DFT results

At the DFT-r2SCAN level, ScNiSn [Pnma] (remark: without LO-TO splitting) shows a top optical phonon of 250 cm-1.

At the DFT-r2SCAN level, Sc$_{4}$Ni$_{2}$RuGa [R$\bar{3}$m, no. 166] shows an elastic constant (C11) of 184 GPa, an elastic constant (C12) of 84.5 GPa, an elastic constant (C13) of 70.2 GPa, an elastic constant (C33) of 192 GPa, an elastic constant (C44) of 53.5 GPa and an elastic constant (C14) of -9.7 GPa.